V$_{3}$Te [No. 223] by PET-OMAD-S (machine-learned potential) -> longitudinal sound velocity v$_{l}$ (polycrystalline) 6.359 km/s, polycrystalline transverse sound velocity 3.660 km/s, Θ$_{D}$ (elastic) 498.0 K
NaMg$_{6}$InO$_{8}$ [No. 225], carriers: electrons, per-atom: 0.05 by r2SCAN -> T$_{c}$ at 0.05 e/atom electron doping (r2SCAN) 8.4 K, anisotropic T$_{c}$ at a doping of 0.05 electrons per atom (r2SCAN) 8.6 K, r2SCAN electron-phonon coupling constant λ at a doping of 0.05 electrons per atom 0.62, ω$_{log}$ (r2SCAN, electron doping of 0.05 e/atom) 30.4 meV
V$_{5}$CrMn$_{6}$ [No. 71] by r2SCAN -> computed E$_{g}$ 0.00 eV
CuAuAl$_{2}$O$_{4}$ [No. 187] by HSE06 -> computed E$_{g}$ 2.22 eV
LaYAg$_{3}$Zn [No. 8], -2% biaxial strain parallel to (100) by r2SCAN -> longest Zn bond length in the first coordination shell 2.792 angstrom, ε$_{zz}$ (z normal to the (100) plane) 2.398 %
NiPtF$_{6}$ [No. 163] by r2SCAN+U and HSE06 -> ε$_{∞}$ 2.93, ε$_{ion}$ 1.81, refractive index 1.71, n$_{max}$ − n$_{min}$ 0.034, optical reflectivity at photon energies below E$_{g}$ 0.069, electronic polarisability 8.76 Å³ per formula unit
CuScS2 [C2/m], at 600 K by r2SCAN -> phonon frequency at which cumulative κ$_{lat}$ reaches 50% of the total 45 cm^-1, phonon frequency at which cumulative κ$_{lat}$ reaches 90% of the total 137 cm^-1
P21/c XeF4(10-2) on I-42d CuInSe2(110) by r2SCAN+rVV10 with HSE06 band edges -> ΔE$_{v}$ (XeF$_{4}$ relative to CuInSe$_{2}$) -1.26 eV, ΔE$_{c}$ (XeF$_{4}$ relative to CuInSe$_{2}$) 2.64 eV
cubic BeS(111)A on a cubic BAs(111)B substrate, lattice match 4 by HSE06 (remark: not checked against measurements) -> ΔE$_{v}$ (BeS relative to BAs) -1.99 eV
Ti$_{4}$C$_{2}$BiS [No. 187] by r2SCAN -> ħω_p (intraband, unscreened) 4.13 eV, minimum Drude plasma frequency over polarization directions 2.27 eV, energy of the lowest-lying plasmon 19.94 eV, negative of the ratio of the real to the imaginary part of the permittivity at 633 nm 0.06, solar absorptance of an opaque sample 44 %, daylight transmittance of a 10 nm film 29 %
ScAl3BN5 [R3m] by r2SCAN -> average volume per atom 10.3 A^3/atom
SrB$_{2}$PtO$_{6}$ [No. 148], -1.2% biaxial strain parallel to (0001) by LDA -> harmonic mean of the directional hole effective masses 1.942 mₑ, strain energy per atom 2.154 meV atom⁻¹, mean in-plane stress (negative in compression) -2.591 GPa
Ag5Au6Bi [Immm] by r2SCAN -> average volume per atom 18.4 A^3/atom
Cr$_{3}$Rh$_{13}$ [No. 38] by r2SCAN -> average Bader volume of Cr 9.9 Å³, average Bader volume of Rh 14.5 Å³
BaSrCeBiO$_{6}$ [No. 2] by r2SCAN -> elastic shear modulus 51 GPa, modulus of elasticity in tension 134 GPa
amorphous (ZrO$_{2}$)$_{0.89}$(HfO$_{2}$)$_{0.11}$ by r2SCAN+rVV10 (remark: a learned potential made the glass; this method failed its lab check; its conductivities tend to be low) -> Allen-Feldman thermal conductivity at 600 K 1.20 W/(m·K)
SrVO2(PO4) [P21/c], holes by r2SCAN+SOC -> absolute Seebeck coefficient S(T = 300 K) at doping level N = 1e+18 cm⁻³ 674 uV/K, absolute Seebeck coefficient S(T = 300 K) at doping level N = 1e+19 cm⁻³ 476 uV/K, absolute Seebeck coefficient S(T = 300 K) at doping level N = 1e+20 cm⁻³ 281 uV/K, absolute Seebeck coefficient S(T = 300 K) at doping level N = 1e+21 cm⁻³ 106 uV/K
α-quartz GeO$_{2}$, interstitial vanadium diffusion, q = +2, unpaired electrons: 3 by RPA+ on HSE06's orbitals (remark: this method missed its lab check) -> migration barrier along [0 0 1] 0.27 eV
TaPt$_{3}$Se$_{8}$ [No. 12] by rMS-RPBEl (remark: doubtful: it includes the strain energy of another functional's geometry) -> formation energy per atom -0.34 eV atom⁻¹
tetragonal YBiCu2O2Se2 [P4mm] by r2SCAN shifted to the HSE06 gap -> long-wavelength limit of the optical refractive index n$_{∞}$ 2.95, ε$_{∞}$ 8.72, optical constant n at 589 nm 3.27, Δn (long-wavelength limit) 0.090, double refraction for 589 nm light 0.034, photon energy at which the direct absorption coefficient reaches 1 μm⁻¹ 1.45 eV
ordered Cd$_{0.5}$Hg$_{0.25}$Zn$_{0.25}$Te [No. 156] by GLLB-SC -> harmonic mean of the directional hole effective masses 0.123 mₑ
CaCuCmO$_{3}$Cl [No. 129] by r2SCAN+U -> E above hull 10 meV atom⁻¹, mass per unit volume 6.99 g/cm³, M$_{tot}$ 0.00 μB per formula unit, DFT+SOC formation energy -2.578 eV atom⁻¹
TlAlVF6 [Imma] by r2SCAN+U -> magnetization M 0.00 Bohr magnetons per atom
Zr$_{3}$RuO [No. 63] by r2SCAN -> Zr 4d PDOS at E$_{F}$ (states/eV/Zr atom) 0.57, Ru 4d PDOS at E$_{F}$ (states/eV/Ru atom) 0.46, O 2p PDOS at E$_{F}$ (states/eV/O atom) 0.043